Calculated properties

With r²SCAN, we obtain for RhEuSi [#129] a density ρ of 7.69 g/cm³, a signed distance to the hull of all other phases (positive above) of -26 meV atom⁻¹, an E<sub>coh</sub> of 5.02 eV atom⁻¹ and a total density of states (TDOS) at E<sub>F</sub> of 0.50 per eV per atom.
Calculations on TiZrN [#129] with GGA-PBEsol yield a density ρ of 6.248 g/cm³, a mean nearest-neighbour (NN) spacing of 2.117 angstrom, an a of 2.989 angstrom, a c-axis length of 9.109 angstrom and an avg. NN distance at the Ti site (5 neighbors) of 2.104 angstrom.
Calculations on SrF2 [P42/mnm] with r²SCAN yield a density ρ of 3.58 g/cm³, a signed distance to the hull of all other phases (positive above) of 135 meV atom⁻¹ and an E<sub>coh</sub> of 5.29 eV atom⁻¹. Measurements on SrF2 (Fm-3m) find a cohesive energy of 5.28 eV per atom (heats of formation). Measurements on SrF2 (fluorite, Fm-3m) find a density of 4.24 g/cm³.
Calculations on Sr<sub>2</sub>Sb<sub>2</sub>O<sub>2</sub>S<sub>3</sub> [#15] with r2SCAN+rVV10 yield a density ρ of 4.58 g/cm³, a signed distance to the hull of all other phases (positive above) of -10 meV atom⁻¹ and an E<sub>coh</sub> of 4.46 eV atom⁻¹.
Calculations on In<sub>2</sub>SiF<sub>6</sub> [#225] with r2SCAN+rVV10 yield a density ρ of 4.26 g/cm³ and an E<sub>coh</sub> of 4.47 eV atom⁻¹.
With r²SCAN, we obtain for InKCl<sub>4</sub> [#52] a density ρ of 2.63 g/cm³, a signed distance to the hull of all other phases (positive above) of 17 meV atom⁻¹ and an E<sub>coh</sub> of 3.10 eV atom⁻¹.
With r²SCAN, we obtain for In<sub>2</sub>PtLi [#225] a density ρ of 10.24 g/cm³, an E<sub>coh</sub> of 3.61 eV atom⁻¹ and a total density of states (TDOS) at E<sub>F</sub> of 0.23 per eV per atom.
With r²SCAN, we obtain for AlMgCa [#189] a density ρ of 1.96 g/cm³, a signed distance to the hull of all other phases (positive above) of 72 meV atom⁻¹, an E<sub>coh</sub> of 2.64 eV atom⁻¹ and a total density of states (TDOS) at E<sub>F</sub> of 0.64 per eV per atom.
Calculations on Pb<sub>15</sub>Ta<sub>2</sub>S<sub>3</sub> [#187] with r2SCAN+rVV10 yield a density ρ of 10.98 g/cm³, a signed distance to the hull of all other phases (positive above) of 23 meV atom⁻¹, an E<sub>coh</sub> of 3.91 eV atom⁻¹ and a total density of states (TDOS) at E<sub>F</sub> of 0.39 per eV per atom.
With r²SCAN, we obtain for Li2CuSn [F-43m] a density ρ of 5.32 g/cm³, a signed distance to the hull of all other phases (positive above) of -11 meV atom⁻¹, an E<sub>coh</sub> of 2.91 eV atom⁻¹ and a total density of states (TDOS) at E<sub>F</sub> of 0.25 per eV per atom.
With r²SCAN, we obtain for InAuCoTi [#129] a density ρ of 10.82 g/cm³, a signed distance to the hull of all other phases (positive above) of 59 meV atom⁻¹, an E<sub>coh</sub> of 4.12 eV atom⁻¹ and a total density of states (TDOS) at E<sub>F</sub> of 0.35 per eV per atom.
With r2SCAN+U, we obtain for GaNiBi<sub>2</sub>O<sub>6</sub> [#99] a density ρ of 8.62 g/cm³ and a total density of states (TDOS) at E<sub>F</sub> of 0.161 per eV per atom.